Simulation summary

1. A-site-ordered perovskite SrCu3Sn4O12: r²SCAN+U conventional cell volume 456.0 Å³, number of atoms in the cell 40, volume per atom 11.40 Å³